Crystal; Symmetry; Case; Theory; Remark; Result
As1 Te1; Fm3̄m; -; r2SCAN+rVV10; without LO-TO splitting; highest-frequency Γ mode without LO–TO splitting 148 1/cm
N1 Zr4; Cmce; -; r²SCAN; -; product of resistivity and electron mean free path along the least favourable axis 28.7 ×10⁻¹⁶ Ω m²
FeGa5; I4/mcm; (101) surface, ending in half a plane of Ga over Ga; r²SCAN; -; workfunction 4.43 eV
As1 Br1 Eu1 O2; P2₁/m; -; r2SCAN shifted to the HSE06 gap; -; "calculated E_onset − Eg 0.03 eV; optical absorption edge at 10 μm⁻¹ (direct transitions only) 2.56 eV; direct absorption coefficient at 589 nm 0.00 per μm; ideal solar cell efficiency for a 0.5 μm thick absorber with direct absorption only 13.4 %"